When Ac2SnTe in I4_1/amd is calculated with Boltzmann equation in r2SCAN+rVV10, the proportion of κL due to wave-like phonon tunnelling at 300 K (Boltzmann equation, r2SCAN) is 1.29 % and the mean relative phonon linewidth at 300 K (BTE, r2SCAN) is 0.57 %.
We ran Boltzmann equation in r2SCAN on germanium ditelluride in I-42d and found that its proportion of κL due to wave-like phonon tunnelling at 300 K (Boltzmann equation, r2SCAN) is 3.00 %, its lattice thermal conductivity anisotropy ratio κ_max/κ_min at 300 K (BTE, r2SCAN) is 1.49, its lattice contribution to the thermal conductivity along the least conducting axis at 300 K, calculated by solving the BTE with the r²SCAN functional is 1.27 W m⁻¹ K⁻¹, its r2SCAN average phonon linewidth-to-frequency ratio at 300 K is 1.4 % and its κl,avg at T = 300 K (r²SCAN) is 1.48 W m⁻¹ K⁻¹.
We ran Boltzmann equation in r2SCAN on scandium aluminate perovskite and found that its proportion of κL due to wave-like phonon tunnelling at 300 K (Boltzmann equation, r2SCAN) is 5.52 %, its lattice thermal conductivity anisotropy ratio κ_max/κ_min at 300 K (BTE, r2SCAN) is 1.16, its r2SCAN phonon thermal conductivity κph in the direction of poorest heat conduction at 300 K is 10.87 W m⁻¹ K⁻¹, its mean relative phonon linewidth at 300 K (BTE, r2SCAN) is 1.21 % and its directionally averaged lattice thermal conductivity κL at 300 K from the r2SCAN phonon BTE is 11.74 W m⁻¹ K⁻¹.
When ordered In0.75Al0.25Sb in P-43m is calculated with Boltzmann equation in r2SCAN, the proportion of κL due to wave-like phonon tunnelling at 300 K (Boltzmann equation, r2SCAN) is 0.80 %, the lattice thermal conductivity anisotropy ratio κ_max/κ_min at 300 K (BTE, r2SCAN) is 1.00, the lattice contribution to the thermal conductivity along the least conducting axis at 300 K, calculated by solving the BTE with the r²SCAN functional is 12.79 W m⁻¹ K⁻¹, the mean relative phonon linewidth at 300 K (BTE, r2SCAN) is 0.71 % and the κl,avg at T = 300 K (r²SCAN) is 12.79 W m⁻¹ K⁻¹.